{"formula": "monoclinic Li6C3Cl2", "sg": "C2/m", "xc": "DFT (PBEsol)", "conventional cell volume (22 atoms) [Å³]": 323.6, "volume per atom [Å³]": 14.71}
{"formula": "orthorhombic ThC", "sg": "Cmcm", "xc": "DFT (r2SCAN)", "volume of the conventional unit cell [Å³]": 156.8, "number of formula units Z": 4}
{"formula": "monoclinic MoWTa2S8", "sg": "Cm", "xc": "r2SCAN+D3(BJ)", "volume of the unit cell [Å³]": 448.4, "number of formula units Z": 2}
{"formula": "orthorhombic As2Te5", "sg": "Fdd2", "xc": "DFT-LDA", "volume of the conventional unit cell [Å³]": 1890, "number of atoms in the cell": 56}
{"formula": "hexagonal VRbBr3", "sg": "P6_3/mmc", "xc": "DFT (PBEsol)", "unit cell volume (Z = 2) [Å³]": 294.1}
{"formula": "rhombohedral ZnCdSe2", "sg": "R3m", "xc": "Stillinger-Weber (force field)", "conventional cell volume (hexagonal axes) [Å³]": 301.0, "number of formula units Z": 3}
{"formula": "hexagonal BN", "xc": "DFT-LDA", "unit cell volume (4 atoms) [Å³]": 35.01}
{"formula": "trigonal VPbAsO6", "sg": "P312", "xc": "DFT (r2SCAN)", "conventional cell volume [Å³]": 114.7, "number of atoms in the cell": 9}